Computed values

compound	space group	case	method	remark	calculated energy gap [eV]	experiment
K2 P1 Rb1	Fm-3m	-	r2SCAN+rVV10	-	1.60	-
Nb1 Si1 V1	P3m1	-	SCAN	-	0.00	-
KCrF3	I4/mcm	-	DFT-HSE06	-	3.51	-
Ac1 Cl2 H1	P63/mmc	-	DD-r2SCANH with spin-orbit coupling	-	7.43	-
HgAl2C2	P-3m1	-	DFT-r2SCAN	-	0.00	-
Au1 Cu1 I4	C2/c	-	DFT-HSE06	-	1.20	-
C3 Ca1 Pd1	P6/mmm	-	DFT-r2SCAN	-	0.00	-
Cs3 I4 K1	Pm-3m	-	G0W0 with spin-orbit coupling	-	6.06	-
C2 Si1 Ti1	P3m1	+2.25% uniaxial strain parallel to [11-20]	DFT-r2SCAN	doubtful: the k-points may have missed a band edge, or a crossing of bands	1.30	-
Li5Ir2	P4/mbm	-	r2SCAN+rVV10	-	0.00	-
O8 Se1 Te3	P21	-	HSE06+D3	-	4.27	-
B5 C1 K1	Pm	-	GW (G₀W₀@r2SCAN)	-	2.28	-
antifluorite diberyllium carbide	-	under biaxial strain of -3% in the (001) plane	DFT-PBE	-	0.94	-
F4 O2 Sc1 Ta1	Amm2	-	DFT-HSE06	-	3.75	-
Cd3 Pd2	P-3m1	in the Pd2In3 lattice	DFT-PBEsol	-	0.00	-
K2Sc2GeSe5	R3m	-	DFT-HSE06	-	1.76	-
cesium hexaiodostannate(IV) double perovskite	-	-	DFT-HSE06	-	0.96	-
Cs4 Hg1 I2 Te2	I4/mmm	-	r2SCAN+rVV10	-	1.76	-
LiHF2	I-4m2	-	DFT-HSE06	-	9.78	-
HgFePt2O6	Cmmm	-	r2SCAN+U	-	0.42	-
zinc-blende ZnS	-	+0.75% uniaxial strain parallel to [111]	PBE+D3	-	2.32	unstrained ZnS (sphalerite, F-43m): band gap 3.7 eV (0 K)
Cs1 F5 Ti1	P4/m	-	DFT-HSE06	-	6.39	-
Al1 N2 Sc1	P3m1	-	GW (G₀W₀@PBE)	-	4.10	-
Ge4 Pt3 Y4	C2/m	-	DFT-r2SCAN	-	0.00	-